Calculated properties

Formula  Space group  Case  Theory  Result
Zn₃BeS₄  R3m, #160  P_S  r²SCAN, against HSE06's band edges  depth of the defect's deepest level from the nearer band edge 1.12 eV; phosphorus acceptor binding energy relative to the top of the valence band 1.12 eV
LiMg₂TcN₄  Pmn2₁, #31  -  r2SCAN  conduction-band density-of-states effective mass 4.0 m0; 300 K effective density of conduction-band states N_C 2e+20 per cm³; energy separation to the next conduction band 0.00 eV; hole effective mass 3.0 m0; hole density-of-states effective mass 6.6 m0; 300 K effective density of valence-band states N_V 4.3e+20 per cm³
Sc₂ZrInB  P4/mmm, #123  -  r2SCAN  Fermi-level DOS projected onto Sc 3d orbitals (per eV per Sc atom) 0.26; Fermi-level DOS projected onto Zr 4d orbitals (per eV per Zr atom) 0.37; Fermi-level DOS projected onto In 5s orbitals (per eV per In atom) 0.002; Fermi-level DOS projected onto In 5p orbitals (per eV per In atom) 0.068; Fermi-level DOS projected onto B 2p orbitals (per eV per B atom) 0.21
FePS  P2/m, #10  -  r2SCAN  V_zz at the P nucleus -5.73 ×10²¹ V/m²; electric field gradient asymmetry η at the phosphorus nucleus 0.47; V_zz at the S nucleus 13.0 ×10²¹ V/m²; electric field gradient asymmetry η at the sulfur nucleus 0.17; absolute value of the nuclear quadrupole coupling constant of sulfur 21.8 MHz; highest NQR transition frequency for S 11.0 MHz
CaEuBr₄  P2/m, #10  -  r²SCAN+rVV10  magnetization 0.40 T
LaNi2B2C  I4/mmm  -  r2SCAN  relative increase in electrical resistivity with temperature at 300 K 0.41 % per K; resistivity ρ at T = 77 K 2.1 uOhm cm; electrical resistivity ρ at 300 K of a 8 nm wire oriented along the most favourable of the three axes 26 uOhm cm; current-weighted carrier mean free path ℓ (300 K) 8.2 nm; Drude relaxation time at 300 K 14 fs; carrier thermal conductivity at 300 K according to the Wiedemann–Franz law 43 W m⁻¹ K⁻¹
Co₂CuPtNi₂Si₆  Pm, #6  m/n superlattice, m = 1, n = 1  PET-OMat-S (machine-learned potential)  bulk elastic modulus 158 GPa
VWSe₂S₂  P6̄m2, #187  -  r²SCAN+U+rVV10 and HSE06  single-crystal elastic constant C11 189 GPa; single-crystal elastic constant C12 58.8 GPa; single-crystal elastic constant C13 9.2 GPa; single-crystal elastic constant C33 46.3 GPa; single-crystal elastic constant C44 13.0 GPa